DFT results

According to r²SCAN, the fluorine-carbon pair (Fᵢ–Cᵢ) in 4H-silicon carbide has a binding energy (positive if they attract) (C_i(0) + F_i(-1) → C_i–F_i(-1)) of 0.56 eV, a binding energy (positive if they attract) (C_i(-1) + F_i(-1) → C_i–F_i(-2)) of 0.43 eV and a binding energy (positive if they attract) (C_i(-2) + F_i(-1) → C_i–F_i(-3)) of 0.13 eV.

At the r²SCAN level, orthorhombic Sc₂AlB₆(311) (Pbam, no. 55) shows a work function of 4.08 eV.

At the r2SCAN+SOC level, Ta3Mo2Rh (P4/mmm) shows a theoretical band gap of 0.00 eV.

At the r²SCAN level, Zr3GaCN (P-3m1) shows a states at the Fermi level of 0.36 per eV per atom.

At the r2SCAN+rVV10 level, triclinic C₁₈H₁₇N₃ (P-1, no. 2) shows an electrons per atom (filled shells, C 2p) of 2.8, a band centre from the valence band top (filled shells, C 2p) of -4.90 eV, an electrons per atom (filled shells, H 1s) of 0.7, a band centre from the valence band top (filled shells, H 1s) of -5.18 eV, an electrons per atom (filled shells, N 2p) of 3.5 and a band centre from the valence band top (filled shells, N 2p) of -3.47 eV.

At the r²SCAN level, orthorhombic Ba₄Pt₃Ag (Pmm2, no. 25) shows a unscreened plasma energy of free electrons of 2.94 eV, a least unscreened plasma energy over polarisations of 2.42 eV, a lowest plasmon of 8.58 eV, a sunlight absorbed by an opaque piece of 57 %, a daylight through a 10 nm film of 36 % and a width of hyperbolic range of 0.00 eV.

At the r²SCAN level, DyCuSn (P63/mmc) shows a states at the Fermi level of 0.27 per eV per atom.

According to r²SCAN, orthorhombic CaB₂S₄ (Pbcn, no. 60) (at 300 K) has a median speed (heat carriers along the worst direction) of 1.9 km/s.